DFT results

AgHg2InSe4 in #121 was studied in r2SCAN, where its volume of the conventional unit cell equals 460.9 Å³ and its number of atoms in the cell equals 16.